Computed values

DFT (r2SCAN) run on CaAgAsS3 (P213, no. 198) finished: conventional cell volume (24 atoms) = 617.5 Å³